Simulation summary

crystal, space group, case, method, remark, result
tetragonal Ba₂In₃Ga₄Al, P4̄m2, -, r²SCAN, -, Re ε_r at 633 nm wavelength -0.08; imaginary part of the dielectric constant at a wavelength of 633 nm 27
monoclinic Cu₂SnS₂, Pm, -, r2SCAN + SOC, -, valence-band spin-splitting energy 5 meV; spin-splitting coefficient α_VB 0.08 eV Å; conduction-band spin splitting 56 meV
Co4PtNi2, R3m, "(11-20) surface, 6.4 Å film", GGA-PBEsol, doubtful: the cell isn't fully relaxed, workfunction 4.73 eV
monoclinic Bi₂Ti₂O₇, C2/m, "aluminum-on-titanium substitution, defect formation energy minimized over growth conditions", r2SCAN with HSE06 band edges, further charges may be stable, formation energy at the VBM for charge state -1 1.84 eV
Sc₅Si₃/6H-SiC(0001) contact, -, -, r2SCAN with HSE06 band edges, this method failed its lab check, Schottky barrier Φ_n 1.07 eV; Schottky barrier Φ_p 1.84 eV
triclinic RbAcSn₂Cl₈, P1̄, -, r2SCAN+rVV10, -, avg. Bader charge (Rb) 0.86 e; avg. Bader charge (Ac) 2.30 e; avg. Bader charge (Sn) 1.30 e; avg. Bader charge (Cl) -0.72 e
SrIrPt, Imma, -, r²SCAN, -, worst-axis resistivity scaling figure of merit ρ_0 × λ 22.2 ×10⁻¹⁶ Ω m²; current spin polarisation P -1 %
tetragonal Zr₂WSi₂, P4/mbm, -, GGA-PBEsol, -, DOS within ~0.4 eV of E_F 0.379 states/eV per atom; Hill shear modulus 121.3 GPa; Young's modulus E in the Hill approximation 298.3 GPa; c13 117.2 GPa; c33 262.4 GPa; c44 145.8 GPa